Simulation summary

With PBEsol, we obtain for tetragonal LaAu2GeSb in No. 129 a cell volume (Z = 2) of 224.6 Å³.
Calculations on hexagonal La3Mg3Ni2Ga in No. 189 with PBEsol yield a volume of the conventional unit cell of 199.5 Å³, a number of atoms in the cell of 9 and a volume per atom of 22.17 Å³.
With r2SCAN, we obtain for monoclinic LiSr2ReN4 in No. 11 a unit cell volume (Z = 2) of 238.2 Å³.
With EAM (force field), we obtain for monoclinic PdAu3 in No. 12 a unit cell volume of 262.5 Å³ and a number of formula units Z of 4.